DFT results

| Compound | Space group | Method | Result |
|---|---|---|---|
| IrBaLi2Br8 | P2/m | HSE06 | calculated Eg^dir 1.09 eV |
| ReCa2Na2O6 | C2/m | r2SCAN | calculated Eg^dir 0.32 eV; calculated band gap with SOC 0.27 eV |